Calculated properties

According to r²SCAN with HSE06 band edges, the H_{i} defect in AgAlSeS in No. 9 has a trap level Et − Ev (+/−) of 1.63 eV and a trap depth Ec − Et (+/−) of 1.05 eV.
At the DFT-HSE06 level, the Sm_{K} defect in K3VO3S in No. 11 (site 2e at 0.72 0.25 0.22) (remark: 4f levels left out) shows a trap level Et − Ev (2+/+) of 2.73 eV, a trap depth Ec − Et (2+/+) of 1.61 eV, a trap level Et − Ev (+/0) of 2.76 eV and a trap depth Ec − Et (+/0) of 1.57 eV.
At the DFT-HSE06 level, vanadium substituting for Sn in Ag2SnTe2Se in No. 36 shows a trap level Et − Ev (0/−) of 0.14 eV and a trap depth Ec − Et (0/−) of 0.40 eV.
According to DFT-HSE06, the Te_{I} defect in scandium iodide in No. 148 has a trap level Et − Ev (+/0) of 0.79 eV, a trap depth Ec − Et (+/0) of 2.25 eV, a trap level Et − Ev (0/−) of 1.44 eV and a trap depth Ec − Et (0/−) of 1.60 eV.